{"formula": "SnZr2WSe8", "sg": "P3m1", "xc": "optB88-vdW", "unit cell volume [Å³]": 301.8, "number of formula units Z": 1}